First-principles data

Compound & Space group & System & Functional & Remark & Result \\
\hline
Ba2NdSbO6 & R-3 & - & GW (G0W0 from r2SCAN) & 4f levels left out & calculated bandgap energy 6.33 eV \\
TaLaS$_4$ & I4$_1$/amd & p-type conduction & HSE06 + spin-orbit coupling & - & Seebeck coefficient S at T = 600 K and doping concentration 1e+18 cm⁻³ 695 uV/K; Seebeck coefficient S at T = 600 K and doping concentration 1e+19 cm⁻³ 497 uV/K; Seebeck coefficient S at T = 600 K and doping concentration 1e+20 cm⁻³ 301 uV/K; Seebeck coefficient S at T = 600 K and doping concentration 1e+21 cm⁻³ 118 uV/K \\